Computed values

Task: estimate the EAM (force field) result for WAu7 (Im-3m).
Answer: unit-cell volume 276.6 Å³ and number of formula units Z 2

Q: What does DFT (PBE) give for ZrTiN2 (R-3m)?
A: The unit cell volume (hexagonal axes) is 130.7 Å³, the number of atoms in the cell is 12 and the volume per atom is 10.89 Å³.

Q: What does DFT (r2SCAN) give for U$_2$PtC$_2$ (uranium platinum carbide) (I4/mmm, No. 139)?
A: The unit cell volume is 158.7 Å³, the number of atoms in the cell is 10 and the volume per atom is 15.87 Å³.

Task: estimate the DFT (r2SCAN) result for NaSc2Ti2O4 (P-3m1).
Answer: unit cell volume (9 atoms) 105.0 Å³